| Compound | Space group | Theory | Δω = ω(compressed) − ω$_0$ of the highest Raman-active mode at 1% linear compression [1/cm] |
|---|---|---|---|
| Be2Mn2Al3Rh5Se16 | P2/m | r2SCAN meta-GGA | 28.0 |